When AgCuHg2F8 [P-1] is calculated with r2SCAN meta-GGA, the V/N is 14 Å3/atom. We ran r2SCAN meta-GGA on Fe5Ge2B [I4/mcm] and found that its V/N is 11 Å3/atom.